DFT results

intermetallic MgPt₂Ga₂ [Pmmn, #59] by r2SCAN -> single-crystal elastic constant C44 47.7 GPa, single-crystal elastic constant C55 59.0 GPa, single-crystal elastic constant C66 33.7 GPa